HfRh<sub>3</sub>Sc<sub>2</sub> [Cmmm] by r2SCAN meta-GGA => hull distance 8 meV/atom, E<sub>coh</sub> 6.15 eV atom⁻¹, electronic DOS g(E<sub>F</sub>) 0.70 per eV per atom, band value of the electronic specific heat coefficient 9.90 mJ/(mol K²), crystallographic density D<sub>x</sub> 9.48 g/cm3, SOC-corrected formation energy -1.025 eV atom⁻¹
I<sub>6</sub>MnRbTl<sub>2</sub> [P1] by r2SCAN+U+rVV10 => hull distance 101 meV/atom, electronic DOS g(E<sub>F</sub>) 0.17 per eV per atom, band value of the electronic specific heat coefficient 3.9 mJ/(mol K²), crystallographic density D<sub>x</sub> 5.25 g/cm3, SOC-corrected formation energy -0.769 eV atom⁻¹
Y12Co5Ag [Immm] by r2SCAN meta-GGA => hull distance 11 meV/atom, E<sub>coh</sub> 4.31 eV atom⁻¹, electronic DOS g(E<sub>F</sub>) 0.70 per eV per atom, band value of the electronic specific heat coefficient 29.5 mJ/(mol K²), crystallographic density D<sub>x</sub> 5.51 g/cm3
Ni<sub>6</sub>SrY<sub>12</sub> [Im-3] by r2SCAN meta-GGA => hull distance 76 meV/atom, E<sub>coh</sub> 4.34 eV atom⁻¹, electronic DOS g(E<sub>F</sub>) 0.48 per eV per atom, band value of the electronic specific heat coefficient 21.5 mJ/(mol K²), crystallographic density D<sub>x</sub> 5.02 g/cm3
F<sub>7</sub>HgPu<sub>2</sub> [Cmmm] by r2SCAN meta-GGA => hull distance 132 meV/atom, E<sub>coh</sub> 4.80 eV atom⁻¹, electronic DOS g(E<sub>F</sub>) 0.62 per eV per atom, band value of the electronic specific heat coefficient 14.7 mJ/(mol K²), crystallographic density D<sub>x</sub> 6.89 g/cm3, SOC-corrected formation energy -3.492 eV atom⁻¹
Sc2Co3Al [R-3m] by r2SCAN meta-GGA => hull distance 13 meV/atom, E<sub>coh</sub> 4.67 eV atom⁻¹, electronic DOS g(E<sub>F</sub>) 0.59 per eV per atom, band value of the electronic specific heat coefficient 8.40 mJ/(mol K²), crystallographic density D<sub>x</sub> 5.55 g/cm3
B<sub>6</sub>Ni<sub>12</sub>Y [Cmc2<sub>1</sub>] by r2SCAN meta-GGA => hull distance 0.0 meV/atom, E<sub>coh</sub> 5.51 eV atom⁻¹, electronic DOS g(E<sub>F</sub>) 0.45 per eV per atom, band value of the electronic specific heat coefficient 19.9 mJ/(mol K²), crystallographic density D<sub>x</sub> 7.56 g/cm3
Ca<sub>3</sub>Ga<sub>3</sub>Ge<sub>2</sub>Pt [P-62m] by r2SCAN meta-GGA => hull distance 0.0 meV/atom, E<sub>coh</sub> 3.89 eV atom⁻¹, electronic DOS g(E<sub>F</sub>) 0.26 per eV per atom, band value of the electronic specific heat coefficient 5.49 mJ/(mol K²), crystallographic density D<sub>x</sub> 6.14 g/cm3, SOC-corrected formation energy -0.753 eV atom⁻¹
AlCrIrMn [F-43m] by r2SCAN meta-GGA => hull distance 0.0 meV/atom, E<sub>coh</sub> 4.91 eV atom⁻¹, electronic DOS g(E<sub>F</sub>) 0.42 per eV per atom, band value of the electronic specific heat coefficient 4.00 mJ/(mol K²), crystallographic density D<sub>x</sub> 9.87 g/cm3, SOC-corrected formation energy -0.549 eV atom⁻¹
CoFe<sub>6</sub> [I4/mmm] by r2SCAN meta-GGA => hull distance 2 meV/atom, E<sub>coh</sub> 4.75 eV atom⁻¹, electronic DOS g(E<sub>F</sub>) 0.59 per eV per atom, band value of the electronic specific heat coefficient 9.66 mJ/(mol K²), crystallographic density D<sub>x</sub> 8.06 g/cm3
BiIn<sub>2</sub>Se [I4<sub>1</sub>/amd] by r2SCAN+rVV10 => hull distance 44 meV/atom, E<sub>coh</sub> 2.94 eV atom⁻¹, electronic DOS g(E<sub>F</sub>) 0.28 per eV per atom, band value of the electronic specific heat coefficient 2.64 mJ/(mol K²), crystallographic density D<sub>x</sub> 7.85 g/cm3, SOC-corrected formation energy -0.301 eV atom⁻¹
CrMnSe<sub>4</sub>V [Cm] by r2SCAN meta-GGA => hull distance 61 meV/atom, E<sub>coh</sub> 3.95 eV atom⁻¹, electronic DOS g(E<sub>F</sub>) 0.34 per eV per atom, band value of the electronic specific heat coefficient 5.67 mJ/(mol K²), crystallographic density D<sub>x</sub> 5.55 g/cm3
As<sub>3</sub>SbSc<sub>8</sub>Te<sub>4</sub> [R-3m] by r2SCAN meta-GGA => hull distance 47 meV/atom, E<sub>coh</sub> 4.71 eV atom⁻¹, electronic DOS g(E<sub>F</sub>) 0.47 per eV per atom, band value of the electronic specific heat coefficient 17.8 mJ/(mol K²), crystallographic density D<sub>x</sub> 5.34 g/cm3, SOC-corrected formation energy -1.427 eV atom⁻¹
CuPtRhZr [Pmmm] by r2SCAN meta-GGA => hull distance 0.0 meV/atom, E<sub>coh</sub> 5.98 eV atom⁻¹, electronic DOS g(E<sub>F</sub>) 0.18 per eV per atom, band value of the electronic specific heat coefficient 1.68 mJ/(mol K²), crystallographic density D<sub>x</sub> 12.4 g/cm3, SOC-corrected formation energy -0.789 eV atom⁻¹
V6Cr5Mn [Immm] by r2SCAN meta-GGA => hull distance 17 meV/atom, E<sub>coh</sub> 4.08 eV atom⁻¹, electronic DOS g(E<sub>F</sub>) 0.83 per eV per atom, band value of the electronic specific heat coefficient 23.4 mJ/(mol K²), crystallographic density D<sub>x</sub> 6.76 g/cm3
Er<sub>5</sub>Ga<sub>3</sub> [P6<sub>3</sub>/mcm] by r2SCAN meta-GGA => hull distance 32 meV/atom, electronic DOS g(E<sub>F</sub>) 0.91 per eV per atom, band value of the electronic specific heat coefficient 17.20 mJ/(mol K²), crystallographic density D<sub>x</sub> 8.62 g/cm3, total moment (4f moments not included) 0.83 μB per formula unit
V8Co [I4/mmm] by r2SCAN meta-GGA => hull distance 4 meV/atom, E<sub>coh</sub> 4.74 eV atom⁻¹, electronic DOS g(E<sub>F</sub>) 1.11 per eV per atom, band value of the electronic specific heat coefficient 23.58 mJ/(mol K²), crystallographic density D<sub>x</sub> 6.70 g/cm3
LaMgBi3 [Pbcm] by r2SCAN+rVV10 => hull distance 48 meV/atom, E<sub>coh</sub> 3.33 eV atom⁻¹, electronic DOS g(E<sub>F</sub>) 0.46 per eV per atom, band value of the electronic specific heat coefficient 5.40 mJ/(mol K²), crystallographic density D<sub>x</sub> 8.75 g/cm3, SOC-corrected formation energy -0.585 eV atom⁻¹
HfRu<sub>3</sub>Sc<sub>2</sub> [P4/mmm] by r2SCAN meta-GGA => hull distance 4 meV/atom, E<sub>coh</sub> 6.25 eV atom⁻¹, electronic DOS g(E<sub>F</sub>) 0.53 per eV per atom, band value of the electronic specific heat coefficient 7.50 mJ/(mol K²), crystallographic density D<sub>x</sub> 9.61 g/cm3, SOC-corrected formation energy -0.696 eV atom⁻¹
Eu<sub>2</sub>N<sub>3</sub>Si [Cmce] by r2SCAN meta-GGA => hull distance 0.0 meV/atom, E<sub>coh</sub> 5.33 eV atom⁻¹, electronic DOS g(E<sub>F</sub>) 0.93 per eV per atom, band value of the electronic specific heat coefficient 13.14 mJ/(mol K²), crystallographic density D<sub>x</sub> 7.42 g/cm3
FeNiZr [Imma] by r2SCAN meta-GGA => hull distance 79 meV/atom, E<sub>coh</sub> 5.25 eV atom⁻¹, electronic DOS g(E<sub>F</sub>) 0.91 per eV per atom, band value of the electronic specific heat coefficient 6.42 mJ/(mol K²), crystallographic density D<sub>x</sub> 7.93 g/cm3
Nb<sub>4</sub>TaTi<sub>3</sub> [Immm] by r2SCAN meta-GGA => hull distance 44 meV/atom, E<sub>coh</sub> 5.93 eV atom⁻¹, electronic DOS g(E<sub>F</sub>) 1.38 per eV per atom, band value of the electronic specific heat coefficient 26.08 mJ/(mol K²), crystallographic density D<sub>x</sub> 8.15 g/cm3, SOC-corrected formation energy 0.040 eV atom⁻¹
Ge<sub>5</sub>La<sub>5</sub>Ni<sub>2</sub> [C2/m] by r2SCAN meta-GGA => hull distance 86 meV/atom, E<sub>coh</sub> 4.82 eV atom⁻¹, electronic DOS g(E<sub>F</sub>) 0.64 per eV per atom, band value of the electronic specific heat coefficient 18.1 mJ/(mol K²), crystallographic density D<sub>x</sub> 6.74 g/cm3
Ag<sub>2</sub>Au<sub>8</sub>Zn<sub>3</sub> [Cmmm] by r2SCAN meta-GGA => hull distance 89 meV/atom, E<sub>coh</sub> 2.95 eV atom⁻¹, electronic DOS g(E<sub>F</sub>) 0.26 per eV per atom, band value of the electronic specific heat coefficient 7.9 mJ/(mol K²), crystallographic density D<sub>x</sub> 14.05 g/cm3, SOC-corrected formation energy -0.060 eV atom⁻¹